At the r2SCAN+rVV10 level, V2Re2C [P-3m1] (partner: Ru(0001)) shows a work of adhesion to Ru(0001) (r2SCAN+rVV10) of 6.82 J/m2.